HSE12s predicts that Sr2Mg5Ga3 (Amm2, No. 38) (remark: doubtful: the cell and its end members may not have kept one structure) has an alloy formation enthalpy from the I4/mmm parent compounds SrGa4 and SrMg4 of -92.51 meV atom⁻¹.